First-principles data

HSE06 gives B_N in Ga7BN8 [Cm] (site 4b at 0.08 0.28 0.53) an ε(1-/2+) − E_v of 1.83 eV, an E_c − ε(1-/2+) of 1.59 eV, an ε(2-/1-) − E_v of 2.81 eV and an E_c − ε(2-/1-) of 0.62 eV.